First-principles data

NbAu3 (space group P4/mmm) / r2SCAN meta-GGA / magnetic moment per formula unit 0.00 μB
spinel MgGa2O4 (space group Fd-3m) / HSE06 hybrid DFT / magnetic moment per formula unit 0.00 μB
Al$_8$In$_8$HgCu$_{16}$S$_{31}$ (space group P1) / r2SCANh / magnetic moment per formula unit 0.00 μB
Ga$_2$NiLu$_6$ (space group Immm) / r2SCAN meta-GGA / magnetic moment per formula unit 0.00 μB
RbGeVCl$_6$ (space group P312) / r2SCAN meta-GGA (remark: another spin order may be lower) / magnetic moment per formula unit 2.00 μB
NaCaBiF6 (sodium calcium bismuth fluoride) (space group #143) / r2SCAN meta-GGA / magnetic moment per formula unit 0.00 μB
ScLaGe$_3$ (space group P6$_3$/mmc) / GGA-PBEsol / magnetic moment per formula unit 0.00 μB
Sn$_2$AlLa$_3$ (space group Pnma) / r2SCAN meta-GGA / magnetic moment per formula unit 0.00 μB
Ag$_2$Pd$_6$P (space group Fm-3m) / r2SCAN meta-GGA / magnetic moment per formula unit 0.00 μB
ULi$_3$O$_3$N (space group Imm2) / r2SCAN meta-GGA / magnetic moment per formula unit 0.00 μB
TeS$_2$ (space group R-3m) / r2SCAN+rVV10 / magnetic moment per formula unit 0.00 μB
Cu$_2$BaGeS$_4$ (space group P3$_1$21) / r2SCAN meta-GGA / magnetic moment per formula unit 0.00 μB